Calculated properties

HSE06 + SOC gives the In₀.₈₇₅Al₀.₁₂₅As₀.₁₈₇₅P₀.₈₁₂₅/In₀.₆₂₅Al₀.₃₇₅As₀.₉₃₇₅P₀.₀₆₂₅ interface on a (110) InP substrate an electron barrier from the first layer into the second of 0.039 eV, a hole barrier from the first layer into the second of -0.228 eV, a computed first layer's gap of 1.396 eV and a computed second layer's gap of 1.207 eV.

HSE06 + SOC gives the In₀.₃₁₂₅Ga₀.₆₈₇₅As/AlAs₀.₄₃₇₅Sb₀.₅₆₂₅ interface on a (110) GaP₀.₃₁₂₅Sb₀.₆₈₇₅ substrate an electron barrier from the first layer into the second of 0.916 eV, a hole barrier from the first layer into the second of 0.015 eV, a computed first layer's gap of 0.499 eV and a computed second layer's gap of 1.431 eV.

HSE06 + SOC gives Cd0.125Mg0.875S/Ge on Ge(110) (remark: this method failed a lab check: barrier for electrons) an electron barrier from the first layer into the second of -0.353 eV.

HSE06 + SOC gives the Zn₀.₉₃₇₅Cd₀.₀₆₂₅Se₀.₁₈₇₅Te₀.₈₁₂₅/Hg₀.₃₇₅Cd₀.₆₂₅S₀.₆₂₅Se₀.₀₆₂₅Te₀.₃₁₂₅ interface on a (001) GaSb substrate an electron barrier from the first layer into the second of -1.300 eV, a hole barrier from the first layer into the second of 0.279 eV, a computed first layer's gap of 1.730 eV and a computed second layer's gap of 0.709 eV.